Calculated properties

We ran r2SCAN+rVV10 on RhHg3 (Cmmm) and found that its conventional cell volume (16 atoms) is 341.8 Å³.